{"formula": "monoclinic Mn(SO₄)Cl", "sg": "C2/c, no. 15", "xc": "r²SCAN+U", "mean combined spin moment of each Mn atom and the polarization it induces [Bohr magnetons]": 4}
{"formula": "orthorhombic NH₄FrF₂", "sg": "Pnma, no. 62", "xc": "HSE06", "calculated Eg (direct) [eV]": 7.34, "calculated Eg (with SOC) [eV]": 7.00, "calculated lowest direct bandgap including spin-orbit interaction [eV]": 7.08}
{"formula": "monoclinic Sc₈CoNi₂", "sg": "C2/m, no. 12", "xc": "r2SCAN", "ΔHf [eV atom⁻¹]": -0.24}
{"formula": "HT-clinoenstatite magnesium metasilicate", "xc": "r2SCAN", "average phonon frequency of the Mg atoms [cm⁻¹]": 326, "average phonon frequency of the Si atoms [cm⁻¹]": 597, "average phonon frequency of the O atoms [cm⁻¹]": 522}